Calculated properties

CsRbCa2Sb2 in P4mm | r2SCAN | lowest ω<sub>opt</sub>(Γ) (< 0 if imaginary) 45.76 1/cm | directionally averaged lattice thermal conductivity κ<sub>L</sub> at 300 K 1.220 W/m-K | κ<sub>L</sub> (⊥ c, 300 K) 1.508 W/m-K | phonon thermal conductivity along the c-axis at 300 K 0.646 W/m-K | average κ<sub>L</sub> at 300 K (isotopically pure) 1.240 W/m-K
InAl<sub>2</sub>GaAsBi<sub>3</sub> in Pm | r2SCAN | lowest ω<sub>opt</sub>(Γ) (< 0 if imaginary) 21.00 1/cm
Na<sub>3</sub>Sr<sub>3</sub>AsSb<sub>2</sub> in P-62m, at 4.5 GPa | r2SCAN | lowest ω<sub>opt</sub>(Γ) (< 0 if imaginary) 97.18 1/cm | average high-frequency dielectric constant 7.698 | static refractive index n(0) averaged over directions 2.775
NbRuIrCo in Pmmm, at 3 GPa | r2SCAN | lowest ω<sub>opt</sub>(Γ) (< 0 if imaginary) 146.3 1/cm
CdIn<sub>2</sub>SnN<sub>4</sub> in I-42m | PBEsol+D3 | lowest ω<sub>opt</sub>(Γ) (< 0 if imaginary) 100.2 1/cm
ordered ZnSe<sub>0.2</sub>Te<sub>0.8</sub> in R-3m | SevenNet-0 (machine-learned potential) | lowest ω<sub>opt</sub>(Γ) (< 0 if imaginary) -63.70 1/cm
La<sub>3</sub>AlO in Pm-3m | PBEsol | lowest ω<sub>opt</sub>(Γ) (< 0 if imaginary) 88.59 1/cm
Hf3In3Al2 in P-62m | PBEsol | lowest ω<sub>opt</sub>(Γ) (< 0 if imaginary) 75.10 1/cm